Simulation summary

a learned potential, Reuss's bound at 300 K, on a structure that the potential relaxed and DFT didn't gives NiMnO2 (R-3m) a K_R (300 K, MLIP) of 179.4 GPa. a learned potential, Reuss's bound at 300 K, on a structure that the potential relaxed and DFT didn't gives Ca3MgSi2O8 (P21/c) a K_R (300 K, MLIP) of 100.7 GPa. a learned potential, Reuss's bound at 300 K, on a structure that the potential relaxed and DFT didn't predicts that La2Pd3Ge4 (Cmcm) has a K_R (300 K, MLIP) of 107.6 GPa. a learned potential, Reuss's bound at 300 K, on a structure that the potential relaxed and DFT didn't predicts that SrNi2As2 (I4/mmm) has a K_R (300 K, MLIP) of 60.4 GPa. a learned potential, Reuss's bound at 300 K, on a structure that the potential relaxed and DFT didn't gives AgP2 (P21/c) a K_R (300 K, MLIP) of 71.9 GPa. PET-OMat, Reuss's bound at 300 K, on a structure that the potential relaxed and DFT didn't gives LuMgCo2B8 (Amm2) a K_R (300 K, MLIP) of 192.7 GPa. a learned potential, Reuss's bound at 300 K, on a structure that the potential relaxed and DFT didn't gives NdGdO3 (P3m1) a K_R (300 K, MLIP) of 127.8 GPa.